When cubic RuAl(100) on top of triclinic Nb$_{2}$Se$_{9}$(001) is calculated with r2SCAN+rVV10 (remark: this method failed a lab check: work of separation), the work per unit area to separate the interface into two free surfaces is 4.15 J/m².